Calculated properties

When Y2AgAu3Al4 (P-4m2, No. 115) is calculated with r²SCAN, the room-temperature resistivity is 17.0 uOhm cm.
When MAX-phase Nb2GaC is calculated with r²SCAN, the room-temperature resistivity is 24.0 uOhm cm.
We ran r²SCAN on SrPdAs (P6_3/mmc, No. 194) and found that its room-temperature resistivity is 31.0 uOhm cm.
We ran GGA-PBEsol on La9In3N2 (P-3m1) and found that its room-temperature resistivity is 61.0 uOhm cm.
We ran r²SCAN on Y3Pd2 (R-3) and found that its room-temperature resistivity is 235.7 uOhm cm.
We ran GGA-PBEsol on YMo5 (P4/mmm, No. 123) (using the ScMo5 cell parameters) and found that its room-temperature resistivity is 11.6 uOhm cm.
We ran r²SCAN on HfNi4Al3 (P4/mmm, No. 123) and found that its room-temperature resistivity is 21.0 uOhm cm.
We ran GGA-PBEsol on NbVN2 (Pmm2, No. 25) ((2,2) superlattice) (remark: doubtful) and found that its room-temperature resistivity is 39.2 uOhm cm.
When TiTaWRh (F-43m, No. 216) is calculated with GGA-PBEsol, the room-temperature resistivity is 13.9 uOhm cm.
When Sn4P3 (R-3m) is calculated with PBEsol + spin-orbit coupling, the room-temperature resistivity is 19.0 uOhm cm.
When TiSn2 (Fddd, No. 70) is calculated with GGA-PBEsol, the room-temperature resistivity is 53.5 uOhm cm.
When TaCo2P2 (P-3m1, No. 164) (using the ZrCo2P2 cell parameters) is calculated with GGA-PBEsol, the room-temperature resistivity is 27.7 uOhm cm.